DFT results

* InPt<sub>4</sub>Rh in C2/m, No. 12: DFT (r2SCAN) modulus of rigidity 68.8 GPa, Young's modulus 188 GPa, Poisson's ratio 0.37, density ρ 17.6 g/cm3, bulk modulus −V(∂P/∂V) 234 GPa, universal anisotropic index 0.46
* C<sub>2</sub>Hf<sub>3</sub>Zn in P6<sub>3</sub>/mmc, No. 194: DFT (r2SCAN) modulus of rigidity 102 GPa, Young's modulus 252 GPa